* P63/mmc PdTe (10-10) covered by C2/m Nb2Se (001): r2SCAN+rVV10 work of separation per unit area 0.902 J m⁻², minimum atom–atom distance between film and substrate 2.82 angstrom, contact potential difference (CPD) -1.32 eV
* P63/mmc Ta2AlC (0001) covered by P63/mmc Nb2AlC (0001): r2SCAN+rVV10 work of separation per unit area 6.64 J m⁻², minimum atom–atom distance between film and substrate 3.03 angstrom, contact potential difference (CPD) -0.284 eV
* Fm-3m Ac (100) covered by I4/mmm TiAl3 (001): r2SCAN+rVV10 work of separation per unit area 2.17 J m⁻², minimum atom–atom distance between film and substrate 3.29 angstrom, contact potential difference (CPD) 1.72 eV
* P-3m1 Ba3MgNb2O9 (11-20) covered by Fm-3m YN (100): r2SCAN+rVV10 work of separation per unit area 0.89 J m⁻², minimum atom–atom distance between film and substrate 2.29 angstrom, interface dipole 0.03 eV
* Sb (0001) coating on YOF (0001): r2SCAN+rVV10 (remark: this method failed a lab check: a work of adhesion's change between two substrates) interface separation energy 0.24 J m⁻², work of adhesion (limited to the metal's work of cohesion) 0.24 J m⁻², angle of contact 103 degrees
* P-4m2 CdZnTe2 (100) [zincblende (110)] covered by P-4m2 AlInP2 (112) [zincblende (110)]: r2SCAN+rVV10 work of separation per unit area 0.466 J m⁻², minimum atom–atom distance between film and substrate 2.49 angstrom, interface dipole 0.122 eV
* Fm-3m Al(100) on Pm-3m Cu3Au(100): r2SCAN+rVV10 work of separation per unit area 3.45 J m⁻², minimum atom–atom distance between film and substrate 2.39 angstrom, contact potential difference (CPD) -0.231 eV
* P63mc BeO(11-20) on Pn-3m Ag2O(110): r2SCAN+rVV10 work of separation per unit area 0.87 J m⁻², minimum atom–atom distance between film and substrate 1.64 angstrom, interface dipole 0.62 eV
* Ru (0001) coating on C-ended WC (0001): r2SCAN+rVV10 interface separation energy 6.41 J m⁻², work of adhesion (limited to the metal's work of cohesion) 6.41 J m⁻², angle of contact 13 degrees, interfacial distance 1.48 angstrom
* P41212 SiO2(001) on P4/mbm KAlF4(001): r2SCAN+rVV10 work of separation per unit area 1.42 J m⁻², minimum atom–atom distance between film and substrate 1.71 angstrom, interface dipole 5.02 eV
* NiAl (110) coating on WB (112): r2SCAN+rVV10 interface separation energy 3.38 J m⁻², work of adhesion (limited to the metal's work of cohesion) 3.38 J m⁻², angle of contact 46 degrees, interfacial distance 1.68 angstrom
* R-3m Bi (01-12) covered by I-4 Ti3Ge (100), fit 2: r2SCAN+rVV10 work of separation per unit area 2.13 J m⁻², minimum atom–atom distance between film and substrate 2.81 angstrom, contact potential difference (CPD) -0.660 eV
* I41/amd LuVO4 (100) covered by P41212 Ti5Si4 (100): r2SCAN+rVV10 (remark: this method failed a lab check: work of separation) work of separation per unit area 1.70 J m⁻²
* P6/mmm TaB2(10-11) on F-43m CdSe(110): r2SCAN+rVV10 (remark: this method failed a lab check: work of separation) work of separation per unit area 0.890 J m⁻²
* P-6m2 GaSe(0001) on P6322 BaAl2O4(0001): r2SCAN+rVV10 work of separation per unit area 0.33 J m⁻², minimum atom–atom distance between film and substrate 2.89 angstrom, interface dipole -0.45 eV
* Cmcm CrB (010) covered by P63/mmc C (0001): r2SCAN+rVV10 work of separation per unit area 1.16 J m⁻², minimum atom–atom distance between film and substrate 2.21 angstrom, contact potential difference (CPD) -0.15 eV
* P63mc GaN (10-10) covered by P-31c Ti6O (10-10): r2SCAN+rVV10 (remark: this method failed a lab check: work of separation) work of separation per unit area 3.49 J m⁻²
* F-43m GaP (110) covered by Fm-3m HfB12 (110): r2SCAN+rVV10 (remark: this method failed a lab check: work of separation) work of separation per unit area 3.12 J m⁻²
* P63/mmc La(0001) on Pm-3n Nb3Pt(111): r2SCAN+rVV10 work of separation per unit area 3.28 J m⁻², minimum atom–atom distance between film and substrate 2.88 angstrom, contact potential difference (CPD) -0.529 eV
* R-3m NaHF2 (11-20) covered by P2/c GdTaO4 (001): r2SCAN+rVV10 work of separation per unit area 0.79 J m⁻², minimum atom–atom distance between film and substrate 2.32 angstrom, interface dipole 1.02 eV
* P4/mbm YB4 (110) covered by P63/mmc NiSb (10-10): r2SCAN+rVV10 work of separation per unit area 2.14 J m⁻², minimum atom–atom distance between film and substrate 2.25 angstrom, contact potential difference (CPD) 1.79 eV
* R-3m PdCoO2(01-12) on R-3m TlBiTe2(11-20): r2SCAN+rVV10 (remark: this method failed a lab check: work of separation) work of separation per unit area 0.84 J m⁻²
* C2/c BiVO4 (010) covered by Fm-3m Cs2PbCl6 (100): r2SCAN+rVV10 work of separation per unit area 0.230 J m⁻², minimum atom–atom distance between film and substrate 3.04 angstrom, interface dipole -0.940 eV
* P63/mmc WSe2 (0001) covered by R-3m NaN3 (01-12): r2SCAN+rVV10 work of separation per unit area 0.238 J m⁻², minimum atom–atom distance between film and substrate 3.21 angstrom, interface dipole -0.137 eV